Computed values

crystal; symmetry; case; method; result
1T-HfS2; -; start: r²SCAN; G0W0 from r2SCAN; "G0W0-corrected r2SCAN minimum direct band gap 2.90 eV; minimum direct gap minus fundamental gap from G0W0 on top of r2SCAN 1.00 eV"
hexagonal Ca5(AsO4)3(O2); P6_3/m; -; DFT-r2SCAN; mass density 3.73 g/cm^3